Simulation summary

NaInGeTe4 (I-4)
functional: r²SCAN+rVV10
mass density: 4.91 g/cm^3
cohesive energy: 2.97 eV atom⁻¹

TlMnTe2 (P-3m1)
functional: r²SCAN
mass density: 7.26 g/cm^3
cohesive energy: 2.90 eV atom⁻¹
density of states at the Fermi level: 0.362 per eV per atom

UVF6 (R-3, No. 148)
functional: r²SCAN+U
mass density: 5.27 g/cm^3

NaPH2S4 (Fdd2, No. 43)
functional: r²SCAN+rVV10
mass density: 1.97 g/cm^3
energy relative to competing phases: 25 meV atom⁻¹
cohesive energy: 3.18 eV atom⁻¹

GaAlO3 (Pna21, No. 33)
functional: GGA-PBEsol
mass density: 4.97 g/cm^3

Cs4Zr3Se14 (C2/c, No. 15)
functional: r²SCAN+rVV10
mass density: 4.73 g/cm^3
energy relative to competing phases: -41 meV atom⁻¹
cohesive energy: 4.04 eV atom⁻¹

Nb7Re3Ru2Ge6 (P1, No. 1)
functional: r²SCAN
mass density: 10.79 g/cm^3
cohesive energy: 6.16 eV atom⁻¹
density of states at the Fermi level: 0.31 per eV per atom

LiYVO4 (P-421m, No. 113)
functional: r²SCAN+U
mass density: 4.52 g/cm^3
energy relative to competing phases: 44 meV atom⁻¹

Cs3Sc2Br9 (R3m)
functional: r²SCAN+rVV10
mass density: 4.21 g/cm^3
energy relative to competing phases: -39 meV atom⁻¹
cohesive energy: 3.80 eV atom⁻¹

Zr6Ir16Si7 (Fm-3m)
functional: r²SCAN
mass density: 14.48 g/cm^3
energy relative to competing phases: 78 meV atom⁻¹
cohesive energy: 7.14 eV atom⁻¹
density of states at the Fermi level: 0.65 per eV per atom

Li2RuSi3 (P63/mmc)
functional: r²SCAN
mass density: 3.90 g/cm^3
energy relative to competing phases: 72 meV atom⁻¹
cohesive energy: 4.25 eV atom⁻¹
density of states at the Fermi level: 0.51 per eV per atom

Eu(OH)3 (P21/m, No. 11)
functional: r²SCAN+rVV10
mass density: 5.23 g/cm^3
cohesive energy: 4.43 eV atom⁻¹
observed: Eu(OH)3 (P63/m): density 5.37 g/cm³